* monoclinic Pd$_{8}$AgSe$_{2}$ (Cm, no. 8): r2SCAN hull distance 51 meV atom⁻¹, atomization energy per atom 3.82 eV atom⁻¹, D(E$_{F}$) 0.53 per eV per atom, band-structure Sommerfeld coefficient γ$_{band}$ 13.6 mJ/(mol K²), calculated density 10.48 g cm⁻³
* CoRh2Te4, (001) film, about 12 Å thick (on the ordered crystal's own axes), with S for the outermost Te: PBEsol+DMFT γ 12.649 mJ/(mol K²)
* trigonal Sr$_{3}$ScTa$_{2}$O$_{9}$ (P$\bar{3}$m1, no. 164): r2SCAN hull distance 41 meV atom⁻¹, atomization energy per atom 6.75 eV atom⁻¹, D(E$_{F}$) 0.20 per eV per atom, band-structure Sommerfeld coefficient γ$_{band}$ 7.2 mJ/(mol K²), calculated density 6.82 g cm⁻³, energy of formation including the spin-orbit interaction -3.359 eV atom⁻¹
* LaY3Au4 (R-3m): r2SCAN hull distance 59 meV atom⁻¹, atomization energy per atom 4.63 eV atom⁻¹, D(E$_{F}$) 0.52 per eV per atom, band-structure Sommerfeld coefficient γ$_{band}$ 9.76 mJ/(mol K²), calculated density 10.27 g cm⁻³, energy of formation including the spin-orbit interaction -0.911 eV atom⁻¹
* tetragonal RuCuSn$_{4}$ (I4/mcm, no. 140): r2SCAN hull distance 50 meV atom⁻¹, atomization energy per atom 3.91 eV atom⁻¹, D(E$_{F}$) 0.44 per eV per atom, band-structure Sommerfeld coefficient γ$_{band}$ 6.24 mJ/(mol K²), calculated density 8.78 g cm⁻³, energy of formation including the spin-orbit interaction -0.039 eV atom⁻¹
* tetragonal Pd$_{2}$Pt$_{6}$In (P4$_{2}$/mnm, no. 136): r2SCAN hull distance 0.0 meV atom⁻¹, atomization energy per atom 5.20 eV atom⁻¹, D(E$_{F}$) 0.98 per eV per atom, band-structure Sommerfeld coefficient γ$_{band}$ 20.88 mJ/(mol K²), calculated density 17.77 g cm⁻³, energy of formation including the spin-orbit interaction -0.218 eV atom⁻¹
* tetragonal Cr$_{2}$MnFeN (P4/mmm, no. 123): r2SCAN hull distance 163 meV atom⁻¹, atomization energy per atom 4.11 eV atom⁻¹, D(E$_{F}$) 0.48 per eV per atom, band-structure Sommerfeld coefficient γ$_{band}$ 5.60 mJ/(mol K²), calculated density 6.56 g cm⁻³
* monoclinic Ba$_{3}$Sn$_{2}$S$_{7}$ (P2$_{1}$/c, no. 14): r2SCAN+rVV10 phonon entropy at 50 K 72 J/(mol K), phonon entropy at 100 K 178 J/(mol K), phonon entropy at 200 K 335 J/(mol K), phonon entropy at 298 K 443 J/(mol K), phonon entropy at 600 K 643 J/(mol K), phonon entropy at 1000 K 794 J/(mol K)